Simulation summary

* monoclinic TiNbTe₄ (No. 10): r2SCAN+rVV10 elastic constant (C44) 16.8 GPa, elastic constant (C55) 16.6 GPa, elastic constant (C66) 35.1 GPa, elastic constant (C15) -6.1 GPa, elastic constant (C25) 6.3 GPa, elastic constant (C35) 0.0 GPa
* σ-Ni₂P₂O₇ (No. 14): r2SCAN+U rms displacement at 298 K (O, a) 0.090 Å, rms displacement at 298 K (O, b) 0.089 Å, rms displacement at 298 K (O, c) 0.089 Å
* monoclinic Mg₂HgTe₃ (No. 9): PBEsol+D3 electron effective mass 0.13 electron masses
* weberite-type La₃NbO₇ (No. 62): HSE06 calculated band gap 4.48 eV; vs experiment: La3NbO7 (phase not stated): band gap 3.9 eV (powder)
* V2Ni (Fmmm): r2SCAN mean Bader basin volume (V) 11.6 Å³, mean Bader basin volume (Ni) 13.3 Å³
* rhombohedral Bi₂CoFeO₆ (No. 146): r2SCAN density 8.91 g/cm³, energy above competing phases 46 meV/atom, cohesive energy 4.45 eV/atom
* monoclinic BaSr₅Au₄Zn₄As₈ (No. 12), 1.5 GPa: r2SCAN calculated band gap 0.00 eV
* monoclinic Sn₂OF₅ (No. 12), negative charge carriers (e⁻): r2SCAN + spin-orbit coupling highest power factor over relaxation time (300 K) 2.9 ×10¹⁰ W/(m K² s), highest power factor over relaxation time (600 K) 8.0 ×10¹⁰ W/(m K² s), highest power factor over relaxation time (900 K) 14 ×10¹⁰ W/(m K² s)